HSE06 under pressure (with r2SCAN's cells and pressures) predicts that Cd1 K2 Sn1 (Cmcm) has a HSE06 band gap volume deformation potential of 0.75 eV and a HSE06 volume deformation potential of the minimum direct band gap of 0.21 eV.